DFT results

| Crystal | Space group | Functional | Result |
|---|---|---|---|
| ZnZrO3 | C2/m | r2SCAN | cell volume V 250.8 Å³; number of formula units Z 4; volume per atom 12.54 Å³ |
| Ag3SnTe3 | R-3 | r2SCAN | cell volume V (hexagonal axes) 1392 Å³; number of formula units Z 6; volume per atom 33.15 Å³ |
| TiMoNiGa5 | Pmm2 | PET-OMat-S (machine-learned potential) | cell volume V 119.6 Å³; number of formula units Z 1 |
| La2Ni8P | Amm2 | r2SCAN | cell volume V (22 atoms) 317.7 Å³; volume per atom 14.44 Å³ |
| Zr2ZnN | Cmcm | vdW-DF3-opt1 | cell volume V (16 atoms) 244.6 Å³ |
| Co2MnSe4 | Fd-3m | r2SCAN+rVV10 | cell volume V (Z = 8) 1040 Å³ |
| SnSe | Pm-3m | rSCAN | cell volume V (2 atoms) 49.00 Å³; volume per atom 24.50 Å³ |
| Cs2Pd3Se4 | Fmmm | PBE | cell volume V 1118 Å³; number of atoms in the cell 36 |
| HfZr4Ag | P4/mmm | r2SCAN | cell volume V 132.4 Å³; number of atoms in the cell 6 |
| ordered In0.25Al0.75P | P-4m2 | LDA | cell volume V 169.0 Å³; number of atoms in the cell 8; volume per atom 21.12 Å³ |
| Sc2Te | Pnma | r2SCAN+rVV10 | cell volume V (Z = 12) 843.8 Å³ |
| Mo2O3 | R-3c | PBEsol | cell volume V (hexagonal axes, Z = 6) 309.2 Å³ |
| TiRuRhMg | F-43m | r2SCAN-L | cell volume V (16 atoms) 234.2 Å³ |
| NaLiZnS2 | P3m1 | r2SCAN+rVV10 | cell volume V (Z = 1) 89.55 Å³ |
| Sr6N2BiSb | Fm-3m | PBEsol+D3(BJ) | cell volume V (Z = 4) 1054 Å³ |
| Ni7O6(SeO4) | R-3m | r2SCAN+U | cell volume V (hexagonal axes) 1070 Å³; number of atoms in the cell 108; volume per atom 9.910 Å³ |